Calculated properties

Zr6MnTe2 (space group P-62m) by r2SCAN meta-GGA -> unscreened plasma energy of free electrons 2.49 eV, least unscreened plasma energy over polarisations 1.59 eV, lowest plasmon 17.65 eV, sunlight absorbed by an opaque piece 43 %, daylight through a 10 nm film 22 %, width of hyperbolic range 0.00 eV